1. cubic C4H12Br4FeP (F-43m, no. 216): DFT-LDA magnetic moment 0.23 μ_B/atom
2. BaAlBO3F2 (P63/m), neutral Al vacancy, 48-atom cell: DD-r2SCANH calculated E_LUMO − E_HOMO 5.159 eV, net spin magnetization integrated over the cell 3 Bohr magnetons, highest spin magnetic moment among all atomic sites 0.635 Bohr magnetons